DFT results

## Al2 Mo1 O6 (space group P42/mnm), native Al interstitial (Al_i)
DD-RSH-CAM results
triple donor level (2+/3+) above Ev: 2.01 eV
triple donor level (2+/3+) below Ec: 1.04 eV

## Nb2 Se9 (space group P-1), O substitutional on Se (OSe), 2i Wyckoff site with reduced coordinates (0.46, 0.3, 0.64)
hybrid DFT (HSE06) results
donor level (0/+) above Ev: 0.18 eV
donor level (0/+) below Ec: 1.30 eV
acceptor level (-/0) above Ev: 1.05 eV
acceptor level (-/0) below Ec: 0.43 eV
double acceptor level (2-/-) above Ev: 1.10 eV
double acceptor level (2-/-) below Ec: 0.38 eV

## orthorhombic perovskite LaScO3, La-site vacancy (VLa)
r²SCAN with HSE06 band edges results
triple donor level (2+/3+) above Ev: 0.15 eV
triple donor level (2+/3+) below Ec: 5.70 eV
double donor level (+/2+) above Ev: 0.77 eV
double donor level (+/2+) below Ec: 5.08 eV
transition level (2-/+) above Ev: 1.16 eV
transition level (2-/+) below Ec: 4.69 eV

## Br1 Mo1 Nd1 O4 (space group P-1), H at an interstitial site (H_i)
r²SCAN with HSE06 band edges results
remark: 4f levels left out
donor level (0/+) above Ev: 2.02 eV
donor level (0/+) below Ec: 1.04 eV
acceptor level (-/0) above Ev: 2.84 eV
acceptor level (-/0) below Ec: 0.23 eV

## bixbyite Y2O3, Zr–vacancy defect pair (ZrY–VY)
hybrid DFT (HSE06) results
remark: at or just beyond a band edge in HSE06
triple acceptor level (3-/2-) above Ev: 5.81 eV
triple acceptor level (3-/2-) below Ec: -0.15 eV

## Ag4 Rb2 S3 (space group C2/m), H at an interstitial site (H_i)
hybrid DFT (HSE06) results
remark: further charges may be stable
transition level (-/+) above Ev: 0.83 eV
transition level (-/+) below Ec: 0.11 eV

## non-crystalline Al2O3, Br at an interstitial site (Br_i), site average
hybrid DFT (HSE06) results
remark: this method failed its lab check; a learned potential made the glass
donor level (0/+) above Ev: 2.19 eV
donor level (0/+) below Ec: 3.27 eV
acceptor level (-/0) above Ev: 1.48 eV
acceptor level (-/0) below Ec: 3.99 eV
transition level (-/+) above Ev: 1.83 eV
transition level (-/+) below Ec: 3.63 eV

## tetragonal CaWO4, F substitutional on O (FO)
r²SCAN with HSE06 band edges results
remark: further charges may be stable
donor level (0/+) above Ev: 4.13 eV
donor level (0/+) below Ec: 1.55 eV